formula  symmetry  functional  result
HfZr9In2  P4/mmm, #123  r2SCAN meta-GGA  conventional cell volume 272.0 Å³; number of formula units Z 1
KTP-type RbTiO(AsO4)  -  HSE06+D3  unit cell volume 928.6 Å³; number of formula units Z 8
Ti2VCN2  P3m1  DFT (PBEsol)  volume of the conventional unit cell 54.88 Å³; number of atoms in the cell 6
RuBi2  Pnnm, #58  PET-MAD-S 1.6 (machine-learned potential)  unit cell volume (Z = 2) 144.1 Å³
Fr3Y2LuS6  C2/m, #12  HISS  unit cell volume (24 atoms) 700.9 Å³; volume per atom 29.21 Å³
SrZn2Sb2  P-3m1, #164  r²SCAN+rVV10  unit cell volume 133.9 Å³; number of formula units Z 1; volume per atom 26.79 Å³
LaAg3Si2  C2/m, #12  r2SCAN meta-GGA  cell volume V 473.5 Å³; number of atoms in the cell 24
Ba2SrBr6  Immm, #71  r²SCAN+rVV10  unit cell volume 648.7 Å³; number of atoms in the cell 18
ordered Cd0.25Zn0.75S  Pmn2_1, #31  r2SCAN meta-GGA  cell volume 335.1 Å³; number of atoms in the cell 16; volume per atom 20.95 Å³
ZrO2  Pbca, #61  PET-OMat-S (machine-learned potential)  unit cell volume 326.2 Å³; number of formula units Z 8
ordered NiSi0.5Ge0.5  Pmc2_1, #26  MACE-MPA-0 (machine-learned potential)  volume of the unit cell (8 atoms) 102.9 Å³
BaSrPdAg  C2, #5  r²SCAN+D3(BJ)  volume of the unit cell (8 atoms) 243.5 Å³; volume per atom 30.43 Å³